DFT results

According to r2SCAN meta-GGA, InGa2AlP4 (space group P3m1) has a conventional cell volume of 173.2 Å³, a number of atoms in the cell of 8 and a volume per atom of 21.65 Å³.

According to HSE06+D3, Al4SnSb2Te (space group I-42m) has a conventional cell volume (16 atoms) of 456.6 Å³ and a volume per atom of 28.54 Å³.

At the DFT (PBEsol) level, La3LuCo4Sn2 (space group Amm2) shows a unit cell volume of 404.6 Å³, a number of formula units Z of 2 and a volume per atom of 20.23 Å³.

According to r2SCAN meta-GGA, In2Sn2BiSb (space group P-4m2) has a volume of the conventional unit cell (6 atoms) of 197.8 Å³.